Calculated properties

Compound & Space group & Theory & Result \\
\hline
marcasite iron disulfide & Pnnm, no. 58 & DFT-LDA & volume of the unit cell (6 atoms) 76.80 Å³ \\
Cs2CdCl2Br2 & I4/mmm & PET-OMat-S+D3(BJ) (machine-learned potential) & volume of the unit cell 501.5 Å³; number of formula units Z 2 \\
Cd$_2$HgS$_2$Te & P3m1, no. 156 & DFT (PBEsol) & volume of the unit cell 166.9 Å³; number of formula units Z 1 \\
K$_2$RuBr$_6$ & Fm$\bar{3}$m, no. 225 & r2SCAN meta-GGA & volume of the unit cell (36 atoms) 1101 Å³ \\